Calculated properties

PBE predicts that Cu2Sb-type manganese aluminum germanide (P4/nmm) has a unit-cell volume of 89.67 Å³, a number of atoms in the cell of 6 and a volume per atom of 14.95 Å³.
AM05 predicts that hexagonal Na3Sb (P63/mmc) has a unit cell volume (Z = 2) of 235.3 Å³.
PBEsol+D4 gives monoclinic CmS2 (P21/m) a volume of the conventional unit cell of 113.4 Å³ and a number of atoms in the cell of 6.
PET-OMat-S (machine-learned potential) gives rhombohedral CdCN2 (cadmium cyanamide) (R-3m) a cell volume (hexagonal axes) of 164.7 Å³ and a number of formula units Z of 3.
r2SCAN gives Li2Ti3O6 (I41/amd) a unit cell volume of 407.4 Å³ and a number of formula units Z of 4.
GFN1-xTB (tight binding) gives rhombohedral Si5CGe4 (R3m) a volume of the unit cell (hexagonal axes) of 616.6 Å³ and a number of formula units Z of 3.
PBEsol predicts that orthorhombic La2Ag2AlInGa4 (Pmm2) has a unit-cell volume of 209.0 Å³, a number of formula units Z of 1 and a volume per atom of 20.90 Å³.
PBEsol gives trigonal In2AlN2As (P3m1) a cell volume of 208.5 Å³ and a number of formula units Z of 2.